Simulation summary

Calculations on wurtzite InSb (space group P6₃mc, No. 186) with DFT (PBEsol) yield a unit cell volume (Z = 2) of 138.5 Å³.
With PET-OMat-S (machine-learned potential), we obtain for Pt₂FeMn (space group I4̄m2, No. 119) (remark: not the ground state) a unit cell volume of 104.5 Å³ and a number of atoms in the cell of 8.
Calculations on SiBCP (space group R3m, No. 160) with r2SCAN+rVV10 yield a unit cell volume (hexagonal axes, Z = 3) of 131.8 Å³ and a volume per atom of 10.98 Å³.
Calculations on TiEu₂O₃Br (space group P4/nmm, No. 129) with DFT (PBE) yield a unit cell volume of 250.0 Å³ and a number of formula units Z of 2.
Calculations on MgCu2 (space group Fd-3m) with r2SCAN meta-GGA yield a unit cell volume (24 atoms) of 336.7 Å³.
Calculations on Ga₂AlAg₃O₆ (space group C2/m, No. 12) with HISS yield a unit cell volume (Z = 2) of 276.7 Å³.
With DFT-LDA, we obtain for Al₂VHfSb₂ (space group F222, No. 22) a unit cell volume (Z = 4) of 435.3 Å³.
With DFT (PBEsol), we obtain for Ni₄Nb₄SiGe₃ (space group I4mm, No. 107) a unit cell volume of 332.6 Å³, a number of atoms in the cell of 24 and a volume per atom of 13.86 Å³.
With r2SCAN meta-GGA, we obtain for InPd₂Ca (space group Fm3̄m, No. 225) a unit cell volume (16 atoms) of 304.3 Å³ and a volume per atom of 19.02 Å³.
Calculations on CdHgS2 (space group P3m1) with r2SCAN+D3(BJ) yield a unit cell volume of 101.8 Å³ and a number of formula units Z of 1.
With revPBE+SOC, we obtain for Si₃Ge₂Sn (space group P3m1, No. 156) a unit cell volume (6 atoms) of 146.1 Å³.
Calculations on olivine-type SnMg₂S₄ with HSE06 hybrid DFT yield a unit cell volume of 611.5 Å³ and a number of formula units Z of 4.